| Formula | Method | Remark | Result |
|---|---|---|---|
| amorphous 68.4SiO2-23.7Al2O3-7.9B2O3 (mol%) | r2SCAN+rVV10 | a learned potential made the glass | harmonic heat capacity (500 K) 1.01 J/(g K); harmonic heat capacity (600 K) 1.07 J/(g K) |
| C2/m As2Te3(100) on Cmcm Ta3N5(001), fit 2 | r2SCAN+rVV10 with HSE06 band edges | - | valence offset (film less substrate) 0.110 eV; conduction offset (film less substrate) -1.46 eV |